Computed values

* Sr₂YPSe₆ in P-1: DFT-r2SCAN unit cell volume (Z = 4) 1189 Å³, volume per atom 29.72 Å³